DFT results

crystal & space group & theory & result \\
\hline
Co4NiSi10 & R-3m & PBEsol & unit cell volume (hexagonal axes) 565.1 Å³; number of formula units Z 3 \\
B2 YRh & - & LDA & cell volume V 37.62 Å³; number of formula units Z 1 \\
Zr2Te2I & P-3m1 & r2SCAN+D4 & unit cell volume (Z = 2) 283.4 Å³; volume per atom 28.34 Å³ \\
Sc3Si2 & P4/mbm & r2SCAN & conventional cell volume 193.8 Å³; number of atoms in the cell 10 \\
cubic PbZrO3 & Pm-3m & PBE+U & unit cell volume 73.39 Å³; number of formula units Z 1 \\
ordered BiSI$_{0.25}$Cl$_{0.75}$ & P3m1 & rVV10 & unit-cell volume (12 atoms) 360.8 Å³ \\
FeCo$_6$ & R-3 & r2SCAN & conventional cell volume (hexagonal axes, 21 atoms) 229.3 Å³ \\
Ti$_3$O$_2$S$_4$ & C2/m & r2SCAN & conventional cell volume (72 atoms) 1329 Å³ \\
Li$_5$LuS$_4$ & P-42m & r2SCAN & volume of the conventional unit cell 190.9 Å³; number of formula units Z 1 \\
PdAu$_2$ & C2/m & r2SCAN & volume of the unit cell 199.2 Å³; number of formula units Z 4 \\
Y$_3$RuNi$_2$ & P4/mmm & r2SCAN & cell volume (Z = 1) 115.7 Å³ \\
InAlSe$_3$ & R3c & PET-OMAD-S (machine-learned potential) & volume of the unit cell (hexagonal axes, 30 atoms) 679.7 Å³ \\
Zn$_2$SO & P-4m2 & PBEsol & unit-cell volume 60.49 Å³; number of atoms in the cell 4 \\
CuSCN & P63mc & r2SCAN & unit cell volume (8 atoms) 135.7 Å³ \\
Pd$_2$Pt & P-1 & r2SCAN & unit-cell volume (6 atoms) 90.07 Å³ \\
CsH$_2$I & Pmmn & PBEsol & volume of the conventional unit cell (Z = 2) 234.6 Å³; volume per atom 29.33 Å³ \\
Sr$_2$BaBN$_3$ & P4/mmm & vdW-DF3-opt1 & cell volume (Z = 1) 130.7 Å³; volume per atom 18.67 Å³ \\
Cd$_2$SeTe & P-4m2 & PBE & unit-cell volume 130.5 Å³; number of formula units Z 1 \\
Sr$_5$Pd & P4/mmm & r2SCAN+D3(BJ)-ATM & cell volume 260.6 Å³; number of formula units Z 1 \\
BaSr$_3$Cl$_8$ & Pm-3m & r2SCAN+rVV10 & volume of the unit cell 348.7 Å³; number of formula units Z 1 \\
CaHfNP & R3m & PBE & unit-cell volume (hexagonal axes) 199.7 Å³; number of atoms in the cell 12 \\
CuAs$_2$ & Pnnm & PBE & unit cell volume (6 atoms) 110.7 Å³ \\
BaZn$_2$Bi$_2$ & Fmmm & PBEsol & unit cell volume (20 atoms) 546.3 Å³ \\
RbCuS & Cmcm & PBE & cell volume V (12 atoms) 422.9 Å³ \\